Simulation summary

Q: What does HSE06+D3 give for Bi4As2S3 in P-3m1, no. 164?
A: The heat of formation is -0.2 eV/atom.

Q: What does r2SCAN give for CePd4Al8 in I4/mmm?
A: The heat of formation is -0.7 eV/atom.

Task: estimate the r²SCAN+rVV10 result for NdPO4(010) with a Ru2Si(001) overlayer (remark: this method failed a lab check: work of separation).
Answer: separation work 0.75 J m-2

Task: estimate the r²SCAN with HSE06 band edges result for La(Ba) in Ba2LaTaO6 in C2/m, no. 12 (remark: further charges may be stable).
Answer: unpaired-electron count n_unp at a net charge of +1 0.00 and unpaired-electron count n_unp at a net charge of 0 1

Task: estimate the r²SCAN with HSE06 band edges result for F on Se's site in Cu2Al2TeSe3 in C2 (site 4c at 0.25 0.26 0.75, in the growth that favours it most).
Answer: defect formation energy with EF halfway between the VBM and CBM 2.16 eV

Task: estimate the r²SCAN shifted to the HSE06 gap result for SrZn2(AsO4)2 in P2_1/c, no. 14.
Answer: direct absorption onset at α = 1 μm⁻¹ 5.45 eV, calculated onset–gap separation (E_onset − E_gap) 0.37 eV, direct absorption onset at α = 10 μm⁻¹ 6.00 eV, linear absorption coefficient (direct transitions, 589 nm) 0.00 per μm and maximum theoretical PV efficiency for a 0.5-micrometer-thick absorber (direct absorption only) 0.0 %

Task: estimate the r²SCAN+U result for Na2PbNiO4 in C2/c, no. 15 (temperature: 300) (remark: without scattering by spins).
Answer: largest eigenvalue of κ_lat (r2SCAN+U, phonon BTE, T = 300 K) 4.08 W m-1 K-1, r2SCAN+U BTE mean phonon thermal conductivity at 300 K neglecting phonon-isotope scattering 3.81 W m-1 K-1, κL along a at 300 K (BTE, r2SCAN+U) 3.69 W m-1 K-1, b-axis κL at 300 K from the phonon BTE with r2SCAN+U 4.08 W m-1 K-1 and c-axis lattice thermal conductivity at 300 K from the Boltzmann transport equation with r2SCAN+U 3.68 W m-1 K-1

Task: estimate the r2SCAN result for La2Pt6ZnP in Pmmn, no. 59.
Answer: EFG tensor eigenvalue Vzz for La 2.66 ×10²¹ V/m², EFG asymmetry (La) 0.26, abs(CQ) for La 13.2 MHz, frequency of the uppermost La NQR line 2.82 MHz, EFG tensor eigenvalue Vzz for Zn -6.68 ×10²¹ V/m² and EFG asymmetry (Zn) 0.07

Task: estimate the r²SCAN+rVV10 result for C15H11FO in Cc, no. 9.
Answer: me* (DOS) 4.3 m0, conduction band effective density of states Nc at 300 K 2.2e+20 cm⁻³, ΔE to next CB 0.02 eV, mh 12 m0, m*_DOS,h 11 m0 and effective DOS Nv (T = 300 K) 9.2e+20 cm⁻³

Task: estimate the HSE06 result for uranium tetrafluoride oxide (UOF4) in R3m, no. 160.
Answer: calculated Eg^dir 4.78 eV, calculated Eg (with SOC) 4.31 eV and calculated lowest direct bandgap including spin-orbit interaction 4.33 eV

Task: estimate the HSE06 + SOC result for SrAuScSe3 in P2_1/m, no. 11.
Answer: ratio of electrical conductivity to relaxation time at 300 K without doping 8.8e-05 ×10¹⁸ per Ω m s, ratio of electrical conductivity to relaxation time at 600 K without doping 0.033 ×10¹⁸ per Ω m s and ratio of electrical conductivity to relaxation time at 900 K without doping 0.30 ×10¹⁸ per Ω m s

Q: What does r2SCAN give for TaMnCo4 in F-43m, no. 216 (remark: metallic, and in good metals electrons carry most of the heat)?
A: The bulk-to-shear modulus ratio is 2.41, the longitudinal sound velocity is 5.39 km/s, the vt is 2.79 km/s, the average sound speed v_avg is 3.12 km/s, the Debye temperature TD is 403 K and the minimum lattice contribution to the thermal conductivity is 1.1 W m-1 K-1.